Simulation summary

Within r²SCAN, ordered Ba$_{0.5}$Ca$_{0.5}$Pd (R-3m, rhombohedral) is found to have a states at the Fermi level per eV per atom of its element (Ba 5d) of 0.32, a states at the Fermi level per eV per atom of its element (Ca 3d) of 0.16 and a states at the Fermi level per eV per atom of its element (Pd 4d) of 0.046. ordered Ga$_{0.4}$Al$_{0.6}$As (Cm, monoclinic) was studied in PBEsol (remark: without LO-TO splitting), where its top optical phonon equals 363 cm⁻¹. Within r2SCAN with HSE06 band edges, the Zr$_2$Rh/AlGaN$_2$(000-1) metal-semiconductor junction (remark: this method failed its lab check) is found to have an electron barrier of 2.33 eV and a hole barrier of 1.85 eV. Within r2SCAN+rVV10, CH3CoNa3O7P2(100) (No. 11) (top layer O (out of PO), then 2 H, C, P (out of PO) and Na, from the bulk band edges) is found to have a surface electron affinity of 2.87 eV. Within PBEsol, Ga3AlAs4 (P3m1) (remark: without LO-TO splitting) is found to have a top optical phonon of 364 cm⁻¹. Within r²SCAN, Cs2EuP4O12 (I-4) is found to have a quadrupole coupling size (Eu) of 122 MHz, a highest NQR line (Eu) of 36.5 MHz, a field gradient Vzz (P) of -8.30 ×10²¹ V/m² and a field gradient's asymmetry (P) of 0.57. NiCrRhO$_4$ (Imma, orthorhombic) was studied in r2SCAN+U, where its density equals 6.24 g/cm³ and its energy above competing phases equals 17 meV/atom. Within r²SCAN, a (110) slab of eta-Mn$_3$N$_2$ (5.9 Å slab) (remark: not the ground state) is found to have a net moment of 2.24 μB per atom. Within HSE06, AgSnO(AsO4) (C2/c) is found to have a calculated band gap of 2.30 eV. maxwellite-type NaFe(SO$_4$)F was studied in r2SCAN+U, where its field gradient Vzz (Na) equals 1.47 ×10²¹ V/m², its field gradient's asymmetry (Na) equals 0.82, its quadrupole coupling size (Na) equals 3.70 MHz, its highest NQR line (Na) equals 2.05 MHz, its field gradient Vzz (Fe) equals 15.0 ×10²¹ V/m² and its field gradient's asymmetry (Fe) equals 0.24. When Cd3P2 (P42/nmc) is measured, the formation enthalpy is -24 kcal/mol. Within r2SCAN0, alpha-Cd$_3$P$_2$ (P4$_2$/nmc, tetragonal) is found to have an energy of formation of -0.19 eV per atom. Dy$_3$FeGaS$_7$ (P6$_3$, hexagonal) was studied in r²SCAN, where its shear modulus equals 34.8 GPa, its Young's modulus equals 89.1 GPa, its Poisson ratio equals 0.28, its density equals 5.68 g/cm³, its hydrostatic bulk modulus equals 67.6 GPa and its universal anisotropy index equals 0.02. Within r2SCAN+rVV10, Fr$_4$TlBr$_5$ (I4, tetragonal) is found to have a field gradient Vzz (Fr) of -5.98 ×10²¹ V/m², a field gradient's asymmetry (Fr) of 0.88, a field gradient Vzz (Tl) of -1.94 ×10²¹ V/m² and a field gradient's asymmetry (Tl) of 0.00. Li$_2$BeSiO$_4$ (Pc, monoclinic) (temperature: 300) was studied in HSE06, where its lattice thermal conductivity in its best direction at 300 K by the Boltzmann equation in HSE06 equals 26.22 W/(m K), its mean lattice thermal conductivity with one isotope of each element at 300 K by the Boltzmann equation in HSE06 equals 25.00 W/(m K), its share of the heat-carrying phonons' scattering that is by four-phonon collisions at 300 K by the Boltzmann equation in HSE06 equals 3.8 %, its free path beyond which half of the heat is carried at 300 K by the Boltzmann equation in HSE06 equals 74.6 nm, its lattice thermal conductivity along a at 300 K by the Boltzmann equation in HSE06 equals 24.84 W/(m K) and its lattice thermal conductivity along b at 300 K by the Boltzmann equation in HSE06 equals 22.86 W/(m K). SbAuF$_6$ (Fm-3m, cubic) was studied in HSE06, where its calculated band gap equals 1.85 eV. Within r²SCAN, Nb$_2$Ge (Pnma, orthorhombic) is found to have a states at the Fermi level per eV per atom of its element (Nb 4d) of 0.49, a states at the Fermi level per eV per atom of its element (Ge 4s) of 0.006 and a states at the Fermi level per eV per atom of its element (Ge 4p) of 0.068. Within PET-OMAD-S (machine-learned potential), Ge3Sn6C (R3m) (remark: without LO-TO splitting) is found to have a top optical phonon of 514 cm⁻¹. Within r2SCAN with HSE06 band edges, Si substituting for Al (SiAl) in Ca$_{11}$Al$_{14}$O$_{32}$ (C2, monoclinic) (4c site at fractional coordinates (0.02, 0.13, 0.29), growth optimized for forming this defect) is found to have a formation energy with Fermi level at valence band top (charge +1) of -3.62 eV and a formation energy with Fermi level at valence band top (charge 0) of 1.08 eV. Holes in C4H6N11NaO2 (C2/c) was studied in r2SCAN with spin–orbit coupling, where its Seebeck coefficient at 600 K (doping 1e+18 per cm³) equals 701 μV/K, its Seebeck coefficient at 600 K (doping 1e+19 per cm³) equals 503 μV/K, its Seebeck coefficient at 600 K (doping 1e+20 per cm³) equals 306 μV/K and its Seebeck coefficient at 600 K (doping 1e+21 per cm³) equals 112 μV/K. Lu2Ge2O7 (C2/m) was studied in HSE06, where its calculated band gap equals 5.75 eV. Within r²SCAN, CuTeF$_6$ (C2/c, monoclinic) is found to have a gap slope with pressure of 23.5 meV/GPa, a calculated gap slope with log volume of -0.66 eV, a calculated least direct gap slope with log volume of -0.24 eV, a log moment slope with log volume of -0.21 and a hydrostatic bulk modulus of 28.1 GPa. InGeSe (R-3m, rhombohedral) was studied in r²SCAN, where its energy of formation equals -0.45 eV per atom. ScAl$_2$N$_3$ (Pmn2$_1$, orthorhombic) was studied in r²SCAN, where its net moment equals 0.00 μB per atom. Within r²SCAN, ordered Sr$_{0.5}$Ca$_{1.5}$Si (Pmc2$_1$, orthorhombic) is found to have a rms displacement along one axis at 0 K (Sr) of 0.047 Å, a rms displacement along one axis at 0 K (Ca) of 0.057 Å and a rms displacement along one axis at 0 K (Si) of 0.058 Å.